Calculated properties

Compound & Space group & Theory & Permittivity at 633 nm (ε1) & Permittivity at 633 nm (ε2) \\
\hline
SrAu$_2$Si$_2$ & I4/mmm, tetragonal & r²SCAN & 1.9 & 11 \\
La3NiAl4 & Pmmn & r²SCAN & -1.5 & 23 \\
TaNi$_2$Ru & I4/mmm, tetragonal & r²SCAN & 7.6 & 29 \\
BaIrIn & P21/c & r²SCAN & 1.4 & 11 \\
Sc2Pt2Ga3Si & Cm & r²SCAN & 4.2 & 23 \\
HfNbMn4 & F-43m & r²SCAN & 1.2 & 24 \\
La$_3$Ir$_3$Ga$_2$ & Cmcm, orthorhombic & r²SCAN & 2.1 & 19 \\
BaCaPt2 & P-6m2 & r²SCAN & 1.8 & 5.7 \\
Ba$_2$Sr$_2$Zn$_3$Si$_5$ & P$\bar{6}$m2, hexagonal & r²SCAN & 3.9 & 13 \\
ZnAl$_6$ & Cmcm, orthorhombic & r²SCAN & -56 & 23 \\
LuAgSn & P-62m & r²SCAN & 11 & 20 \\
MgRuGa$_5$ & P4/mmm, tetragonal & r²SCAN & -2.4 & 31 \\
Fe$_7$Ir & I4/mmm, tetragonal & r²SCAN & -3.4 & 22 \\
La$_3$Au$_2$ & P4/mbm, tetragonal & r²SCAN & -12 & 15 \\
Ba$_3$Ag$_3$In$_8$ & Immm, orthorhombic & r²SCAN & -5.6 & 23 \\
WMo5 & Cmmm & r²SCAN & 4.2 & 31 \\
CoInGa$_2$ & Cmcm, orthorhombic & r²SCAN & 13 & 29 \\
Ti3Ta & Pmm2 & r²SCAN & 0.45 & 27 \\
ZrCuP & P$\bar{6}$m2, hexagonal & r²SCAN & 2.6 & 19 \\
SmPt2Ge2 & P4/nmm & r²SCAN & -4.5 & 13 \\
WRu$_3$ & P6$_3$/mmc, hexagonal & r²SCAN & 10 & 37 \\
Ba$_2$InGe$_2$ & C2/m, monoclinic & r²SCAN & 8.5 & 14 \\
Cu5Ag & Pmmm & r²SCAN & -11 & 7.3 \\
Zr$_4$N$_3$ & I4/mmm, tetragonal & r²SCAN & -5.2 & 14 \\